DFT results

Compound & Space group & Method & Average unscreened plasma frequency [eV] \\
\hline
Cu$_{3}$Sb & Fm$\bar{3}$m, #225 & r2SCAN, from the Fermi surface & 4.81 \\
ThC$_{2}$ & P3$_{1}$21, #152 & PBEsol, from the Fermi surface & 5.07 \\
Sr$_{7}$Tl$_{6}$I$_{2}$ & I4/mmm, #139 & r2SCAN+rVV10, from the Fermi surface & 4.05 \\
CsPd$_{5}$BiS$_{2}$ & P4/mmm, #123 & r2SCAN+rVV10, from the Fermi surface & 3.68 \\
CaN$_{2}$ & C2/c, #15 & r2SCAN+rVV10, from the Fermi surface & 5.06 \\
CaRhP & Pnma & r2SCAN, from the Fermi surface & 3.16 \\
Sc$_{6}$IrSb$_{2}$ & P$\bar{6}$2m, #189 & PBE, from the Fermi surface & 2.06 \\
Zr$_{3}$Tl & Pm$\bar{3}$m, #221 & r2SCAN, from the Fermi surface & 4.17 \\
LaRh$_{3}$Ga$_{2}$ & P6/mmm, #191 & PBE, from the Fermi surface & 5.06 \\
La$_{3}$Cu$_{4}$P$_{4}$O$_{2}$ & I4/mmm, #139 & r2SCAN, from the Fermi surface & 2.69 \\
SrNi$_{2}$P$_{2}$ & I4/mmm, #139 & r2SCAN, from the Fermi surface & 4.89 \\
Li$_{5}$Ga$_{4}$ & P$\bar{3}$m1, #164 & r2SCAN, from the Fermi surface & 4.77 \\
NaBa$_{2}$O & Cmme, #67 & r2SCAN+rVV10, from the Fermi surface & 2.38 \\
hexagonal Ni$_{2}$P & - & r2SCAN, from the Fermi surface & 3.77 \\
BaPaP$_{2}$ & R$\bar{3}$m, #166 & r2SCAN, from the Fermi surface & 1.69 \\
Hf$_{2}$Pb & I4/mmm, #139 & PBEsol, from the Fermi surface & 3.88 \\
La$_{2}$C$_{2}$I & C2/c, #15 & r2SCAN, from the Fermi surface & 3.36 \\
D022 VAl$_{3}$ & - & PBE, from the Fermi surface & 1.23 \\
Ti$_{3}$Rh$_{5}$ & P2$_{1}$/m, #11 & r2SCAN, from the Fermi surface & 2.46 \\
Ta$_{2}$NSe$_{2}$ & P$\bar{3}$m1, #164 & r2SCAN, from the Fermi surface & 3.89 \\
ZrFeP & Pnma, #62 & r2SCAN, from the Fermi surface & 1.97 \\
CsRh$_{2}$PbBi & P4/nmm, #129 & r2SCAN, from the Fermi surface & 2.73 \\
Li$_{6}$MgO & R$\bar{3}$m, #166 & r2SCAN+rVV10, from the Fermi surface & 4.17 \\
Zr$_{3}$Mo$_{3}$GeP$_{2}$ & P$\bar{6}$2m, #189 & r2SCAN, from the Fermi surface & 2.37 \\